CdZnS2 (space group Pna21) | r²SCAN | electron effective mass mn* (density of states): 0.18 m_0 | effective density of states at the conduction band edge at 300 K: 2e+18 cm⁻³ | energy offset of the second conduction band from the first: 1.20 eV | mh*: 1.2 m_0 | DOS effective mass m*_DOS (holes): 1.7 m_0 | effective density of states at the valence band edge at 300 K: 5.6e+19 cm⁻³
K3Al4(PO4)2F9 (space group P21/m) | r²SCAN | electron effective mass mn* (density of states): 0.53 m_0 | effective density of states at the conduction band edge at 300 K: 9.8e+18 cm⁻³ | energy offset of the second conduction band from the first: 0.65 eV | mh*: 34 m_0 | DOS effective mass m*_DOS (holes): 21 m_0 | effective density of states at the valence band edge at 300 K: 2.4e+21 cm⁻³
Mg2ZnO3 (magnesium zinc oxide) (space group Cmc21) | r²SCAN | electron effective mass mn* (density of states): 0.34 m_0 | effective density of states at the conduction band edge at 300 K: 5e+18 cm⁻³ | energy offset of the second conduction band from the first: 4.43 eV | mh*: 3.8 m_0 | DOS effective mass m*_DOS (holes): 4.2 m_0 | effective density of states at the valence band edge at 300 K: 2.1e+20 cm⁻³
Rb3Tb2YO6 (rubidium terbium yttrium oxide) (space group C2/m) | r²SCAN | electron effective mass mn* (density of states): 1.3 m_0 | effective density of states at the conduction band edge at 300 K: 3.8e+19 cm⁻³ | energy offset of the second conduction band from the first: 0.92 eV | mh*: 2.4 m_0 | DOS effective mass m*_DOS (holes): 8.0 m_0 | effective density of states at the valence band edge at 300 K: 5.7e+20 cm⁻³
C10S2Cl6 (space group Pc) | r²SCAN+rVV10 | electron effective mass mn* (density of states): 5.4 m_0 | effective density of states at the conduction band edge at 300 K: 3.2e+20 cm⁻³ | energy offset of the second conduction band from the first: 0.00 eV | mh*: 15 m_0 | DOS effective mass m*_DOS (holes): 13 m_0 | effective density of states at the valence band edge at 300 K: 1.2e+21 cm⁻³
Ba3YRhO6 (space group R-3c) | r²SCAN | electron effective mass mn* (density of states): 8.1 m_0 | effective density of states at the conduction band edge at 300 K: 5.8e+20 cm⁻³ | energy offset of the second conduction band from the first: 0.00 eV | mh*: 7.1 m_0 | DOS effective mass m*_DOS (holes): 9.1 m_0 | effective density of states at the valence band edge at 300 K: 6.9e+20 cm⁻³
CsMgBr3 (cesium magnesium bromide) (space group P63/mmc) | r²SCAN+rVV10 | electron effective mass mn* (density of states): 0.31 m_0 | effective density of states at the conduction band edge at 300 K: 4.4e+18 cm⁻³ | energy offset of the second conduction band from the first: 0.83 eV | mh*: 1.5 m_0 | DOS effective mass m*_DOS (holes): 1.4 m_0 | effective density of states at the valence band edge at 300 K: 4.3e+19 cm⁻³
double perovskite Mn2FeReO6 | r²SCAN+U | electron effective mass mn* (density of states): 4.2 m_0 | effective density of states at the conduction band edge at 300 K: 2.2e+20 cm⁻³ | energy of the next same-spin conduction band above the lowest conduction band: 0.12 eV | mh*: 2.4 m_0 | DOS effective mass m*_DOS (holes): 2.5 m_0 | effective density of states at the valence band edge at 300 K: 9.7e+19 cm⁻³
TlCr3Se5 (thallium chromium selenide) (space group C2/m) | r²SCAN | electron effective mass mn* (density of states): 2.0 m_0 | effective density of states at the conduction band edge at 300 K: 6.8e+19 cm⁻³ | energy of the next same-spin conduction band above the lowest conduction band: 0.05 eV | energy offset to the CBM of the other spin channel: 0.08 eV | mh*: 3.0 m_0 | DOS effective mass m*_DOS (holes): 1.9 m_0
Mo2O3(PO4)2 (space group Pnma) | r²SCAN | electron effective mass mn* (density of states): 5.1 m_0 | effective density of states at the conduction band edge at 300 K: 2.9e+20 cm⁻³ | energy offset of the second conduction band from the first: 0.00 eV | mh*: 11 m_0 | DOS effective mass m*_DOS (holes): 13 m_0 | effective density of states at the valence band edge at 300 K: 1.1e+21 cm⁻³
K2CuCdF6 (potassium copper cadmium fluoride) (space group P4/mmm) | r²SCAN | electron effective mass mn* (density of states): 20 m_0 | effective density of states at the conduction band edge at 300 K: 2.3e+21 cm⁻³ | energy of the next same-spin conduction band above the lowest conduction band: 1.83 eV | mh*: 2.2 m_0 | DOS effective mass m*_DOS (holes): 2.9 m_0 | effective density of states at the valence band edge at 300 K: 1.2e+20 cm⁻³
CdReO4F (space group C2/m) | r²SCAN | electron effective mass mn* (density of states): 9.6 m_0 | effective density of states at the conduction band edge at 300 K: 7.5e+20 cm⁻³ | energy offset of the second conduction band from the first: 0.10 eV | mh*: 3.5 m_0 | DOS effective mass m*_DOS (holes): 6.9 m_0 | effective density of states at the valence band edge at 300 K: 4.5e+20 cm⁻³
RbNaReH9 (rubidium sodium rhenium hydride) (space group Pnma) | r²SCAN | electron effective mass mn* (density of states): 5.8 m_0 | effective density of states at the conduction band edge at 300 K: 3.5e+20 cm⁻³ | energy offset of the second conduction band from the first: 0.00 eV | mh*: 6.9 m_0 | DOS effective mass m*_DOS (holes): 10 m_0 | effective density of states at the valence band edge at 300 K: 8.1e+20 cm⁻³
Ca2ScTaO6 (space group P21/m) | r²SCAN | electron effective mass mn* (density of states): 1.6 m_0 | effective density of states at the conduction band edge at 300 K: 5e+19 cm⁻³ | energy offset of the second conduction band from the first: 0.02 eV | mh*: 1.4 m_0 | DOS effective mass m*_DOS (holes): 2.4 m_0 | effective density of states at the valence band edge at 300 K: 9.1e+19 cm⁻³
ZnCoTi(PO4)3 (space group R3c) | r²SCAN+U | electron effective mass mn* (density of states): 33 m_0 | effective density of states at the conduction band edge at 300 K: 4.7e+21 cm⁻³ | energy of the next same-spin conduction band above the lowest conduction band: 0.00 eV | mh*: 2.8 m_0 | DOS effective mass m*_DOS (holes): 3.1 m_0 | effective density of states at the valence band edge at 300 K: 1.3e+20 cm⁻³
Ni3Cr2O8 (nickel chromium oxide) (space group C2221) | r²SCAN+U | electron effective mass mn* (density of states): 1.4 m_0 | effective density of states at the conduction band edge at 300 K: 4.3e+19 cm⁻³ | energy of the next same-spin conduction band above the lowest conduction band: 0.15 eV | energy offset to the CBM of the other spin channel: 1.06 eV | mh*: 3.9 m_0 | DOS effective mass m*_DOS (holes): 3.6 m_0